| formula | symmetry | theory | result |
|---|---|---|---|
| Al2PSb | R3m | PET-OMAD-S+D3(BJ) (machine-learned potential) | unit cell volume (hexagonal axes) 570.2 Å³; number of atoms in the cell 24; volume per atom 23.76 Å³ |
| BGa4In3Sb8 | P3m1 | GGA-PBEsol | unit cell volume (Z = 1) 468.0 Å³ |
| Cu7Zn5 | P-1 | r²SCAN | unit cell volume (12 atoms) 147.4 Å³ |
| CCaN2 | R-3m | LDA | unit cell volume (hexagonal axes) 164.8 Å³; number of formula units Z 3 |
| CSi2Sn9 | P3m1 | MACE-MPA-0 (machine-learned potential) | unit cell volume (Z = 1) 353.4 Å³ |
| wurtzite MgSe | P6_3mc | PET-OMAD-S+D3(BJ) (machine-learned potential) | unit cell volume 101.2 Å³; number of formula units Z 2 |
| CaSSeSn | I-4m2 | r²SCAN | unit cell volume 406.7 Å³; number of formula units Z 4 |
| CrNbP8 | C2 | AM05 | unit cell volume 316.4 Å³; number of atoms in the cell 20 |
| CsCl-type MgPd | Pm-3m | GGA-PBE | unit cell volume (2 atoms) 32.29 Å³; volume per atom 16.14 Å³ |
| FeInMgS4 | Imma | r²SCAN | unit cell volume (28 atoms) 579.6 Å³; volume per atom 20.70 Å³ |
| B2Co3Fe4 | P4/mmm | r²SCAN | unit cell volume (18 atoms) 177.8 Å³ |
| HfZrN2 | P4/mmm | r²SCAN | unit cell volume 47.09 Å³; number of formula units Z 1; volume per atom 11.77 Å³ |
| Cl6Cs2Pb | Fm-3m | r²SCAN+rVV10 | unit cell volume 1113 Å³; number of atoms in the cell 36; volume per atom 30.92 Å³ |
| LaRh2Ge2 | I4/mmm | MACE-MPA-0 (machine-learned potential) | unit cell volume (10 atoms) 189.9 Å³ |
| CsNiScF6 | Imma | r²SCAN+U | unit cell volume 592.9 Å³; number of atoms in the cell 36 |
| AgScS2 | P3m1 | r²SCAN | unit cell volume 83.60 Å³; number of formula units Z 1 |
| Si3Sn | P2_1/m | GFN1-xTB (tight binding) | unit cell volume 190.1 Å³; number of formula units Z 2 |
| Sb2Sn3Te6 | C2/m | GGA-PBEsol | unit cell volume (Z = 2) 696.2 Å³; volume per atom 31.64 Å³ |
| Si4W3 | I4/mmm | r²SCAN | unit cell volume (14 atoms) 192.2 Å³ |
| AuIn3Sr | I4mm | HSE06 | unit cell volume 264.9 Å³; number of formula units Z 2 |
| F6LiSrZn | P312 | MACE-MPA-0 (machine-learned potential) | unit cell volume 127.6 Å³; number of atoms in the cell 9 |
| Sc2Zn8Zr | Immm | r²SCAN | unit cell volume 357.9 Å³; number of atoms in the cell 22; volume per atom 16.27 Å³ |
| GePd3Sr | Imma | r²SCAN+rVV10 | unit cell volume (Z = 4) 409.4 Å³ |
| Y2FeAl8 | P4/mmm | r²SCAN | unit cell volume 198.7 Å³; number of atoms in the cell 11 |
| Al5CuIrTa | P3m1 | PET-OMat-S (machine-learned potential) | unit cell volume (Z = 1) 126.4 Å³; volume per atom 15.80 Å³ |
| As2BeMgP2Sn2 | P1 | HISS+SOC | unit cell volume (Z = 1) 184.9 Å³ |
| MgCeSn | I4/mmm | r²SCAN | unit cell volume (12 atoms) 329.2 Å³ |
| CoPtRu2Si8 | R3m | vdW-DF-C09 | unit cell volume (hexagonal axes, 36 atoms) 532.2 Å³; volume per atom 14.78 Å³ |
| Ge4SiSn3 | P3m1 | PET-MAD-S 1.6 (machine-learned potential) | unit cell volume (8 atoms) 217.4 Å³; volume per atom 27.17 Å³ |
| ZnCd5S2Te4 | P3m1 | GGA-PBEsol | unit cell volume (12 atoms) 358.4 Å³; volume per atom 29.87 Å³ |
| BaCd3Pd2 | P6/mmm | r²SCAN | unit cell volume (18 atoms) 413.1 Å³ |
| Cu2La | P6/mmm | HSE06 | unit cell volume (3 atoms) 63.63 Å³; volume per atom 21.21 Å³ |